| compound | symmetry | method | result |
|---|---|---|---|
| TaNb14Ge | P4/mmm | r2SCAN | energy above the ground-state hull 47 meV per atom; cohesive energy per atom 6.42 eV per atom; Fermi-level density of states 1.20 per eV per atom; band-structure Sommerfeld coefficient γ_band 45.3 mJ/(mol K²); crystallographic density D_x 9.02 g cm⁻³; formation energy with SOC -0.051 eV per atom |
| Ca-Pt-Zn-Ga compound CaPt2ZnGa | I-4m2 | r2SCAN | energy above the ground-state hull 49 meV per atom; cohesive energy per atom 4.39 eV per atom; Fermi-level density of states 0.36 per eV per atom; band-structure Sommerfeld coefficient γ_band 4.25 mJ/(mol K²); crystallographic density D_x 10.03 g cm⁻³; formation energy with SOC -0.809 eV per atom |
| Ti-Ir-Cu compound Ti6Ir5Cu | Cmmm | r2SCAN | energy above the ground-state hull 22 meV per atom; cohesive energy per atom 6.45 eV per atom; Fermi-level density of states 0.78 per eV per atom; band-structure Sommerfeld coefficient γ_band 22.1 mJ/(mol K²); crystallographic density D_x 12.32 g cm⁻³; formation energy with SOC -0.807 eV per atom |
| Ca-La-Pd-Ga compound Ca2LaPd4Ga2 | C2/m | r2SCAN | energy above the ground-state hull 36 meV per atom; cohesive energy per atom 4.16 eV per atom; Fermi-level density of states 0.49 per eV per atom; band-structure Sommerfeld coefficient γ_band 10.35 mJ/(mol K²); crystallographic density D_x 6.82 g cm⁻³ |
| lanthanum indium gallium telluride (La2InGaTe5) | Cmc21 | r2SCAN+rVV10 | energy above the ground-state hull 90 meV per atom; cohesive energy per atom 4.11 eV per atom; Fermi-level density of states 0.13 per eV per atom; band-structure Sommerfeld coefficient γ_band 2.88 mJ/(mol K²); crystallographic density D_x 6.39 g cm⁻³; formation energy with SOC -1.140 eV per atom |
| Ti-Rh-Bi compound Ti4RhBi2 | I4/mcm | r2SCAN | energy above the ground-state hull 22 meV per atom; cohesive energy per atom 4.51 eV per atom; Fermi-level density of states 0.39 per eV per atom; band-structure Sommerfeld coefficient γ_band 6.44 mJ/(mol K²); crystallographic density D_x 8.32 g cm⁻³; formation energy with SOC -0.381 eV per atom |
| LaAu3Al7 | R-3c | r2SCAN | energy above the ground-state hull 31 meV per atom; cohesive energy per atom 4.14 eV per atom; Fermi-level density of states 0.19 per eV per atom; band-structure Sommerfeld coefficient γ_band 4.8 mJ/(mol K²); crystallographic density D_x 7.49 g cm⁻³; formation energy with SOC -0.593 eV per atom |
| terbium nickel boride (Tb3Ni7B2) | P63/mmc | r2SCAN | energy above the ground-state hull 0.0 meV per atom; Fermi-level density of states 0.46 per eV per atom; band-structure Sommerfeld coefficient γ_band 13.1 mJ/(mol K²); crystallographic density D_x 9.63 g cm⁻³ |